Simulation summary

Calculations on Ge₂MnRhSr (I4̄m2) with r2SCAN yield a single-crystal elastic constant C11 of 147 GPa, a single-crystal elastic constant C12 of 44.5 GPa, a single-crystal elastic constant C13 of 53.5 GPa, a single-crystal elastic constant C33 of 110 GPa, a single-crystal elastic constant C44 of 60.7 GPa and a single-crystal elastic constant C66 of 49.1 GPa.
With PBEsol, we obtain for F₆RaSn (R3̄) a calculated direct gap E_g,dir of 5.155 eV.